## Zr5MnBi3 (space group P-62m)
DFT (r2SCAN) results
field gradient Vzz (Mn): -3.09 ×10²¹ V/m²
field gradient's asymmetry (Mn): 0.00
quadrupole coupling size (Mn): 24.6 MHz
highest NQR line (Mn): 7.39 MHz

## VIrP (space group Pnma)
DFT (r2SCAN) results
field gradient Vzz (V): 2.58 ×10²¹ V/m²
field gradient's asymmetry (V): 0.73
quadrupole coupling size (V): 3.25 MHz
highest NQR line (V): 0.657 MHz
field gradient Vzz (P): -1.33 ×10²¹ V/m²
field gradient's asymmetry (P): 0.46

## Y8P3NS3 (space group R-3m)
DFT (r2SCAN) results
field gradient Vzz (P): -0.87 ×10²¹ V/m²
field gradient's asymmetry (P): 0.19
field gradient Vzz (N): -0.32 ×10²¹ V/m²
field gradient's asymmetry (N): 0.00
quadrupole coupling size (N): 0.158 MHz
highest NQR line (N): 0.118 MHz

## K2(ClF4)(HF2) (space group P-1)
DFT (r2SCAN) results
field gradient Vzz (K): 1.90 ×10²¹ V/m²
field gradient's asymmetry (K): 0.09
quadrupole coupling size (K): 2.76 MHz
highest NQR line (K): 1.38 MHz
field gradient Vzz (H): 0.75 ×10²¹ V/m²
field gradient's asymmetry (H): 0.18

## Hg2NbBr5 (space group I4mm)
r²SCAN+rVV10 results
field gradient Vzz (Nb): 18.2 ×10²¹ V/m²
field gradient's asymmetry (Nb): 0.00
quadrupole coupling size (Nb): 141 MHz
highest NQR line (Nb): 23.4 MHz

## Ti8Sn2Te (space group C2/m)
DFT (r2SCAN) results
field gradient Vzz (Sn): 3.26 ×10²¹ V/m²
field gradient's asymmetry (Sn): 0.18
field gradient Vzz (Te): 12.7 ×10²¹ V/m²
field gradient's asymmetry (Te): 0.45

## CsScUS5 (space group Cmcm)
r²SCAN+rVV10 results
field gradient Vzz (Cs): 5.95 ×10²¹ V/m²
field gradient's asymmetry (Cs): 0.12
quadrupole coupling size (Cs): 0.494 MHz
highest NQR line (Cs): 0.106 MHz
field gradient Vzz (Sc): 1.56 ×10²¹ V/m²
field gradient's asymmetry (Sc): 0.90

## ScV6Ge6 (space group P6/mmm)
DFT (r2SCAN) results
field gradient Vzz (Sc): -1.72 ×10²¹ V/m²
field gradient's asymmetry (Sc): 0.00
quadrupole coupling size (Sc): 9.15 MHz
highest NQR line (Sc): 1.96 MHz
field gradient Vzz (V): -6.19 ×10²¹ V/m²
field gradient's asymmetry (V): 0.75

## Cu2ZnO4 (space group I4_1/a)
DFT (r2SCAN) results
field gradient Vzz (Cu): -19.0 ×10²¹ V/m²
field gradient's asymmetry (Cu): 0.09
quadrupole coupling size (Cu): 101 MHz
highest NQR line (Cu): 50.6 MHz
field gradient Vzz (Zn): -1.70 ×10²¹ V/m²
field gradient's asymmetry (Zn): 0.00

## Rb2VOF5 (space group I4mm)
DFT (r2SCAN) results
field gradient Vzz (Rb): -1.83 ×10²¹ V/m²
field gradient's asymmetry (Rb): 0.12
quadrupole coupling size (Rb): 5.91 MHz
highest NQR line (Rb): 2.96 MHz
field gradient Vzz (V): -9.11 ×10²¹ V/m²
field gradient's asymmetry (V): 0.00

## Cr3BO6 (space group Pnma)
r²SCAN+U results
field gradient Vzz (B): -0.38 ×10²¹ V/m²
field gradient's asymmetry (B): 0.08
quadrupole coupling size (B): 0.375 MHz
highest NQR line (B): 0.188 MHz

## SrLa4As5 (space group Immm)
r²SCAN+rVV10 results
field gradient Vzz (Sr): -2.38 ×10²¹ V/m²
field gradient's asymmetry (Sr): 0.60
quadrupole coupling size (Sr): 17.5 MHz
highest NQR line (Sr): 2.84 MHz